| crystal | symmetry | method | remark | net moment per formula unit [μB] |
|---|---|---|---|---|
| rhombohedral Ca2CoWO6 | R3, #146 | r2SCAN+U | - | 0.00 |
| monoclinic Cs12Ag5BiAuTa5Te20Se4 | C2, #5 | DFT-r2SCAN | - | 0.00 |
| NaBrO2 | C2/c | DFT-r2SCAN | - | 0.00 |
| tetragonal Hf2Sb | I4/mmm, #139 | DFT-r2SCAN | - | 0.00 |
| Ba3SrFe2O6 | C2 | DFT (LDA) | another spin order may be lower | 5.84 |
| Co2Pt2NiAl | C2/m | MS-B86bl | doubtful: the cells may be in different spin or electronic states, so their differences needn't come from the stated change; another spin order may be lower | 3.98 |
| ScTaC | Pmmn | r2SCAN+rVV10 | - | 0.00 |
| tetragonal W2CuAl2 | I4/mmm, #139 | DFT-r2SCAN | - | 0.00 |
| RhVS4 | Pnma | HSE06+D3 | the magnetic order is undecided | 2.00 |
| cubic TaTi2 | Fd-3m, #227 | WC | another spin order may be lower | 1.55 |
| Cd2GeS4 | I-42m | r2SCAN+rVV10 | - | 0.00 |
| Li2S | Pnma | r2SCANh | - | 0.00 |
| orthorhombic MnFeGe | Pmmn, #59 | DFT-PBEsol | other calculations of this phase find no net moment | 4.75 |
| LaZr2Ga2 | I4/mmm | DFT-r2SCAN | - | 1.9 |
| MgFeVMo3O14 | P21 | r2SCAN+U | - | 0.00 |
| monoclinic Cu2HfSi2S6 | C2, #5 | DFT-r2SCAN | - | 0.00 |
| monoclinic Hf6Hg4Bi2N3 | C2/m, #12 | DFT-r2SCAN | - | 0.00 |
| Rb2CdO2 | Pbcn | DFT-r2SCAN | - | 0.00 |
| rhombohedral NaV3Cl8 | R-3m, #166 | r2SCAN+U+rVV10 | - | 8.00 |
| tetragonal Th3SiAs2 | P4/nmm, #129 | DFT-PBE | - | 0.00 |
| tetragonal Ba5Pd2Bi | I4/mcm, #140 | DFT-r2SCAN | - | 0.36 |
| monoclinic Zr2Cu7 | C2/m, #12 | DFT-r2SCAN | - | 0.00 |
| GeRuSiO6 | P1 | DFT-r2SCAN | - | 0.11 |
| orthorhombic MnS | Cmc2_1, #36 | HSE03 | - | 0.00 |
| orthorhombic V2TiWS8 | Pmm2, #25 | HSE06+D3(BJ) | another spin order may be lower | 1.86 |
| VNbO4 | P-421m | DFT (LDA) | other calculations of this phase find no net moment | 2.00 |
| cubic La3Se4 | I-43d, #220 | DFT-r2SCAN | - | 0.00 |
| trirutile Cr2TeO6 | - | PW91 | not the ground state | 5.79 |
| delafossite PdCrO2 | - | SCAN | in its own antiferromagnetic order | 0.00 |
| Au3Sn5P6 | I-43m | r2SCAN+rVV10 | - | 0.00 |
| trigonal ScHf2N3 | P-3m1, #164 | DFT-r2SCAN | - | 0.00 |
| tetragonal YMnCoSi2 | P4/nmm, #129 | DFT-r2SCAN | - | 0.00 |